orthorhombic C6H5AgN2S (P2_12_12_1) / r2SCAN+rVV10 / rigid-layer exfoliation energy 19.7 meV/Å² / interlayer distance in the bulk crystal 8.75 Å / shortest interlayer contact 2.42 Å